Computed values

## Mg2SiO4 (Pbam)
rigid-ion Morse (force field) results
unit cell volume (14 atoms): 131.1 Å³

## anti-CdI2-type Ti2O
GFN1-xTB (tight binding) results
unit cell volume: 37.67 Å³
number of atoms in the cell: 3

## HgMg2SeTe2 (C222)
PBEsol results
unit cell volume: 333.3 Å³
number of formula units Z: 2

## Y3Ni4Sn4 (Immm)
r²SCAN+rVV10 results
unit cell volume (Z = 2): 426.9 Å³
volume per atom: 19.40 Å³

## Tl2MnFe2S5 (Imm2)
r2SCAN results
unit cell volume: 451.2 Å³
number of formula units Z: 2

## CaMgPd6 (P4/mmm)
r2SCAN results
unit cell volume: 129.1 Å³
number of formula units Z: 1
volume per atom: 16.14 Å³

## Mg3ZnIn2 (P-62m)
PET-MAD-S 1.6 (machine-learned potential) results
unit cell volume: 127.3 Å³
number of formula units Z: 1

## Ca3CrN3 (Cmcm)
PBEsol results
unit cell volume (Z = 4): 419.8 Å³
volume per atom: 14.99 Å³

## Sb4Te (P3m1)
r²SCAN+rVV10 results
unit cell volume (Z = 8): 1244 Å³

## ZrTaC2 (R-3m)
PET-MAD-S 1.6 (machine-learned potential) results
unit cell volume (hexagonal axes): 144.6 Å³
number of formula units Z: 3
volume per atom: 12.05 Å³

## Ba2InGa4Sn3 (P-4m2)
r2SCAN results
unit cell volume: 271.2 Å³
number of formula units Z: 1
volume per atom: 27.12 Å³

## V2N (P42/mnm)
AM05 results
unit cell volume (6 atoms): 62.17 Å³

## Hf5ZrO6 (P-6)
SevenNet-0 (machine-learned potential) results
unit cell volume: 151.0 Å³
number of atoms in the cell: 12

## Li2SrCaAl6N8 (P42/m)
r2SCAN results
unit cell volume (36 atoms): 405.4 Å³

## Zn3P2S8 (P-4n2)
vdW-DF-cx results
unit cell volume: 540.3 Å³
number of formula units Z: 2

## SeF (P1)
r²SCAN+rVV10 results
unit cell volume (8 atoms): 157.5 Å³

## Cr4ZnGaC2 (P-6m2)
PBEsol results
unit cell volume: 85.76 Å³
number of formula units Z: 1

## HfW2MoS8 (P-6m2)
PBE+D3(BJ) results
unit cell volume (12 atoms): 218.9 Å³

## LiCdAsO4 (I-4)
PBE results
unit cell volume: 211.2 Å³
number of formula units Z: 2
volume per atom: 15.09 Å³

## Zr2As (P-62m)
BEEF-vdW results
unit cell volume (9 atoms): 180.5 Å³

## Ag2H6As2IBr (Pm)
r2SCAN results
unit cell volume: 232.6 Å³
number of atoms in the cell: 12

## Al35RuN36 (P3m1)
r2SCAN results
unit cell volume: 753.8 Å³
number of atoms in the cell: 72

## Mo2Al3Si (C2)
r2SCAN results
unit cell volume (Z = 2): 175.7 Å³
volume per atom: 14.64 Å³

## CoRh (Pnma)
r²SCAN+rVV10 results
unit cell volume: 99.66 Å³
number of atoms in the cell: 8